crystal	symmetry	system	functional	highest power factor over relaxation time (with a coefficient of at least 100 microvolt per K, 300 K) [×10¹⁰ W/(m K² s)]
orthorhombic scandium vanadate	Cmcm, orthorhombic	free carriers (electrons)	HSE06 + SOC	4.9